{"compound": "(1 1 1)-oriented orthorhombic MgB2C2 surface", "space_group": "Cmce, orthorhombic", "system": "top layer B, then C, B, C and BC", "method": "r²SCAN", "scalar surface stress ½ Tr f (positive if tensile) [N/m]": 0.1}
{"compound": "(1 1 2)-oriented tetragonal platinum monoboride surface", "space_group": "I4/mmm, tetragonal", "system": "top layer B, then 2 Pt", "method": "r²SCAN", "scalar surface stress ½ Tr f (positive if tensile) [N/m]": 0.9}
{"compound": "In6S7", "space_group": "P21/m", "system": "(10-2) surface, ending in In over 2 S", "method": "r²SCAN", "scalar surface stress ½ Tr f (positive if tensile) [N/m]": 0.4}
{"compound": "(1 0 0)-oriented Rh2Lu Laves phase surface", "system": "top layer half a layer of Lu, then 2 Rh", "method": "r²SCAN", "scalar surface stress ½ Tr f (positive if tensile) [N/m]": 1.5}
{"compound": "Ag2InSnS4", "space_group": "Pmn21", "system": "(110) surface, ending in InS over S", "method": "r2SCAN+rVV10", "scalar surface stress ½ Tr f (positive if tensile) [N/m]": 0.2}
{"compound": "(1 0 0)-oriented tetragonal ordered Hf0.2Zr0.8N surface", "space_group": "I4/m, tetragonal", "system": "top layer ZrN, then ZrN and HfN", "method": "r²SCAN", "scalar surface stress ½ Tr f (positive if tensile) [N/m]": 1.8}
{"compound": "ScFe2Si2", "space_group": "Pbcm", "system": "(011) surface, ending in Sc over Si", "method": "r²SCAN", "scalar surface stress ½ Tr f (positive if tensile) [N/m]": 1.1}
{"compound": "(1 1 0)-oriented inverse Heusler CoFe2Si surface", "space_group": "F-43m, cubic", "system": "top layer CoFe2Si, then CoFe2Si", "method": "r²SCAN", "scalar surface stress ½ Tr f (positive if tensile) [N/m]": 2.3}
{"compound": "(1 0 0)-oriented tetragonal carbon dioxide surface", "space_group": "P42/mnm, tetragonal", "system": "top layer O, then C", "method": "r2SCAN+rVV10", "scalar surface stress ½ Tr f (positive if tensile) [N/m]": 0.1}
{"compound": "(1 0 1)-oriented tetragonal Sn10Y11 surface", "space_group": "I4/mmm, tetragonal", "system": "top layer 2 Sn, then Y", "method": "r²SCAN", "scalar surface stress ½ Tr f (positive if tensile) [N/m]": 1.8}
{"compound": "(0 0 1)-oriented tetragonal Sc2Cu2Sr3O5S2 surface", "space_group": "I4/mmm, tetragonal", "system": "top layer half a layer of Cu, then S", "method": "r²SCAN", "scalar surface stress ½ Tr f (positive if tensile) [N/m]": -1.2}
{"compound": "CoRu", "space_group": "Pmma", "system": "(101) surface, ending in Co over Ru", "method": "r²SCAN", "scalar surface stress ½ Tr f (positive if tensile) [N/m]": 2.1}
{"compound": "tetragonal InTe", "space_group": "I4/mcm", "system": "(101) surface, ending in Te over 2 In", "method": "r2SCAN+rVV10", "scalar surface stress ½ Tr f (positive if tensile) [N/m]": -0.2}
{"compound": "(1 1 0)-oriented cubic AgCu4U surface", "space_group": "F-43m, cubic", "system": "top layer half a layer of Cu, then UCu2Ag", "method": "r²SCAN", "scalar surface stress ½ Tr f (positive if tensile) [N/m]": 1.0}
{"compound": "(0001)-oriented trigonal Mo2ScTlO8 surface", "space_group": "P-3m1, trigonal", "system": "top layer half a layer of Tl, then O", "method": "r²SCAN", "scalar surface stress ½ Tr f (positive if tensile) [N/m]": -0.1}
{"compound": "(0 1 0)-oriented orthorhombic AuSrBaGe2Si surface", "space_group": "Fmmm, orthorhombic", "system": "top layer half a layer of BaSr, then AuGe2Si", "method": "r²SCAN", "scalar surface stress ½ Tr f (positive if tensile) [N/m]": 0.1}
{"compound": "(1 0 3)-oriented tetragonal Ru2SmGe2 surface", "space_group": "I4/mmm, tetragonal", "system": "top layer Ru, then Ge", "method": "r²SCAN", "scalar surface stress ½ Tr f (positive if tensile) [N/m]": 0.7}
{"compound": "Pd3B", "space_group": "Pnma", "system": "(001) surface, ending in B over Pd", "method": "r²SCAN", "scalar surface stress ½ Tr f (positive if tensile) [N/m]": 0.5}
{"compound": "(0001)-oriented rhombohedral Ga3Bi5Cl12 surface", "space_group": "R-3c, rhombohedral", "system": "top layer Bi, then 3 Cl", "method": "r2SCAN+rVV10", "scalar surface stress ½ Tr f (positive if tensile) [N/m]": 0.3}
{"compound": "(0001)-oriented hexagonal BiTi surface", "space_group": "P63/mmc, hexagonal", "system": "top layer half a layer of Bi, then Ti", "method": "r²SCAN", "scalar surface stress ½ Tr f (positive if tensile) [N/m]": 0.3}
{"compound": "(0 0 1)-oriented orthorhombic Ir3Si4 surface", "space_group": "Pnma, orthorhombic", "system": "top layer Ir, then Si and IrSi", "method": "r²SCAN", "scalar surface stress ½ Tr f (positive if tensile) [N/m]": 1.0}
{"compound": "(1 0 0)-oriented orthorhombic lead dioxide surface", "space_group": "Pnma, orthorhombic", "system": "top layer O, then O and Pb", "method": "r²SCAN", "scalar surface stress ½ Tr f (positive if tensile) [N/m]": 1.3}
{"compound": "(0 0 1)-oriented tetragonal In4Ba9N surface", "space_group": "I4/m, tetragonal", "system": "top layer In4Ba9N, then In4Ba9N", "method": "r²SCAN", "scalar surface stress ½ Tr f (positive if tensile) [N/m]": 0.3}
{"compound": "(0 0 1)-oriented tetragonal GaPd5As surface", "space_group": "P4/mmm, tetragonal", "system": "top layer half a layer of As, then 2 Pd", "method": "r²SCAN", "scalar surface stress ½ Tr f (positive if tensile) [N/m]": 0.7}
{"compound": "(0 1 0)-oriented monoclinic VSrO3 surface", "space_group": "P21/m, monoclinic", "system": "top layer VSrO3, then VSrO3", "method": "r2SCAN+U", "scalar surface stress ½ Tr f (positive if tensile) [N/m]": 0.6}
{"compound": "(1 0 0)-oriented monoclinic Zr2Te surface", "space_group": "C2/m, monoclinic", "system": "top layer Te, then Zr", "method": "r2SCAN+rVV10", "scalar surface stress ½ Tr f (positive if tensile) [N/m]": 0.2}
{"compound": "(0 1 0)-oriented orthorhombic Sc2TeS2 surface", "space_group": "Immm, orthorhombic", "system": "top layer Sc2TeS2, then Sc2TeS2", "method": "r2SCAN+rVV10", "scalar surface stress ½ Tr f (positive if tensile) [N/m]": 0.9}
{"compound": "(0 0 1)-oriented monoclinic RuCr2Sr6O12 surface", "space_group": "C2/m, monoclinic", "system": "top layer 3 O, then 3 Sr", "method": "r²SCAN", "scalar surface stress ½ Tr f (positive if tensile) [N/m]": 0.9}
{"compound": "(0 1 0)-oriented orthorhombic ScBiO4 surface", "space_group": "Cmmm, orthorhombic", "system": "top layer O, then BiScO2", "method": "r²SCAN", "scalar surface stress ½ Tr f (positive if tensile) [N/m]": 1.2}
{"compound": "(1 0 0)-oriented CsCl-type AgLa surface", "system": "top layer half a layer of Ag, then La", "method": "r²SCAN", "scalar surface stress ½ Tr f (positive if tensile) [N/m]": 0.5}